[r2SCAN meta-GGA] RhMgAc2O6 [#14]: conventional cell volume (20 atoms) = 255.2 Å³, volume per atom = 12.76 Å³
[BLYP+D3(BJ)] LiNa2Sb [#186]: volume of the unit cell (Z = 2) = 178.9 Å³
[DFT (PBE)] AlBAs2 [#8]: volume of the conventional unit cell = 297.8 Å³, number of atoms in the cell = 16
[r2SCAN meta-GGA] Bi3RhCa3 [#64]: cell volume (Z = 8) = 1710 Å³
[r2SCAN meta-GGA] Zn3Sr2Ge [#166]: unit-cell volume (hexagonal axes) = 396.0 Å³, number of formula units Z = 3
[EAM (force field)] AlAg7 [#225]: cell volume = 542.7 Å³, number of atoms in the cell = 32
[DFT (PBEsol)] Zn5S3SeTe [#44]: unit cell volume = 427.5 Å³, number of formula units Z = 2
[DFT (PBE)] Sn5Ge7 [#143]: volume of the unit cell (12 atoms) = 346.6 Å³, volume per atom = 28.88 Å³